First-principles data

r2SCAN with HSE06 band edges run on Mg₂SnGeN₄ [Pmn2₁], Al on the Mg site (AlMg), assuming phase equilibrium with the bulk decomposition products finished: formation energy in the +1 charge state with the Fermi level at the valence band maximum = -1.42 eV, formation energy in the 0 charge state with the Fermi level at the valence band maximum = 1.28 eV
r2SCAN with HSE06 band edges run on Ta3N5 [Cmcm], O on N's site, site 8f at 0 0.05 0.12, in equilibrium with the phases into which the crystal would decompose (remark: further charges may be stable) finished: formation energy in the +1 charge state with the Fermi level at the valence band maximum = -1.88 eV, formation energy in the 0 charge state with the Fermi level at the valence band maximum = 0.35 eV
r2SCAN with HSE06 band edges run on Ca₄P₆O₁₉ [P1̄], Dy on the Ca site (DyCa), 2i site at (0.1, 0.65, 0.33), under the growth conditions most favorable for the defect finished: formation energy in the +1 charge state with the Fermi level at the valence band maximum = -3.12 eV, formation energy in the -1 charge state with the Fermi level at the valence band maximum = 5.64 eV
r2SCAN with HSE06 band edges run on Zr₂N₂Se [P6₃/mmc], O on the N site (ON), under the most favorable growth conditions for the defect (remark: further charges may be stable; Its formation energy is below zero at every Fermi level, so either the crystal takes up this defect in bulk, or a competing phase that would limit it isn't listed) finished: formation energy in the +1 charge state with the Fermi level at the valence band maximum = -1.44 eV
r2SCAN with HSE06 band edges run on monoclinic Y₂O₃, Li in an interstitial position (Liᵢ), under the most favorable growth conditions for the defect (remark: further charges may be stable) finished: formation energy in the +1 charge state with the Fermi level at the valence band maximum = -3.33 eV
r2SCAN with HSE06 band edges run on CuAl3P2Se2 [P-4m2], Se vacancy, in the growth that favours it most finished: formation energy in the +2 charge state with the Fermi level at the valence band maximum = 2.05 eV, formation energy in the +1 charge state with the Fermi level at the valence band maximum = 2.63 eV, formation energy in the 0 charge state with the Fermi level at the valence band maximum = 2.38 eV, formation energy in the -1 charge state with the Fermi level at the valence band maximum = 3.51 eV, formation energy in the -2 charge state with the Fermi level at the valence band maximum = 5.34 eV
r2SCAN+rVV10 with HSE06 band edges run on Pd(IO₃)₂ [Pbca], Cl on the O site (ClO), Wyckoff 8c, x = 0.12, y = 0.68, z = 0.61, at equilibrium with the competing phases the host would decompose into finished: formation energy in the +1 charge state with the Fermi level at the valence band maximum = 0.78 eV, formation energy in the 0 charge state with the Fermi level at the valence band maximum = 2.36 eV, formation energy in the -1 charge state with the Fermi level at the valence band maximum = 4.16 eV
r2SCAN with HSE06 band edges run on Mg5ZnO6 [C2/m], N on O's site, site 4i at 0.25 0 0.75, in the growth that favours it most finished: formation energy in the +3 charge state with the Fermi level at the valence band maximum = 2.63 eV, formation energy in the +2 charge state with the Fermi level at the valence band maximum = 2.75 eV, formation energy in the 0 charge state with the Fermi level at the valence band maximum = 3.40 eV, formation energy in the -1 charge state with the Fermi level at the valence band maximum = 5.54 eV